spinel ZnSc<sub>2</sub>O<sub>4</sub> by r2SCAN -> 300 K volume 11.99 Å3/atom, crystal density (300 K) 4.34 g cm⁻³, static-lattice bulk modulus 165 GPa, bulk modulus of elasticity at 0 K 160 GPa, bulk modulus of elasticity at room temperature 159 GPa, isobaric heat capacity at room temperature 136.5 J/(mol K)